{"compound": "a-SiO2/largely crystalline HfO2 with a dipole layer of mixed oxide, 75% Ti plus 25% Tc", "method": "DFT (r2SCAN)", "remark": "a learned potential made the glass", "change in threshold voltage [V]": -0.349, "additional thickness [angstrom]": 3.340, "formation energy per cation from the crystalline oxide [eV]": 0.128}
{"compound": "amorphous SiO2/largely crystalline HfO2 with an oxide layer of 75% W and 25% Ge", "method": "DFT (r2SCAN)", "remark": "a learned potential made the glass", "change in threshold voltage [V]": -0.291, "additional thickness [angstrom]": 4.019, "formation energy per cation from the crystalline oxide [eV]": 0.219}